DFT results

When W2MnRu3 in P4/mmm, tetragonal is calculated with WC (remark: not the ground state; doubtful), the magnetic moment per formula unit is 0.55 μB. We ran HISS on MnHfF6 in R-3 (remark: other calculations of this phase find no net moment) and found that its magnetic moment per formula unit is 5.00 μB. We ran r2SCAN on YSe in R3m, rhombohedral and found that its magnetic moment per formula unit is 0.00 μB. We ran r2SCAN on La3Al2 in Imm2 and found that its magnetic moment per formula unit is 0.00 μB. We ran r2SCAN+U+rVV10 on MgCo2Cl6 in C2/m, monoclinic and found that its magnetic moment per formula unit is 0.00 μB. When CaZn2P2 in P-3m1, trigonal is calculated with HSE06, the magnetic moment per formula unit is 0.00 μB. When Ti3Mo2Si3N in P6_3/mcm, hexagonal is calculated with r2SCAN, the magnetic moment per formula unit is 0.00 μB. We ran r2SCAN on Hf2ZrV3Al3 in R-3m, rhombohedral and found that its magnetic moment per formula unit is 1.00 μB. We ran r2SCAN on RbIn4 in I4/mmm, tetragonal and found that its magnetic moment per formula unit is 0.00 μB. When Ba3SnO5 in P4/ncc, tetragonal is calculated with HSE06, the magnetic moment per formula unit is 0.00 μB. When Al16O3 in P3m1 is calculated with r2SCAN+rVV10, the magnetic moment per formula unit is 0.00 μB. When CaHBr in R-3m, rhombohedral is calculated with r2SCAN+rVV10, the magnetic moment per formula unit is 0.00 μB.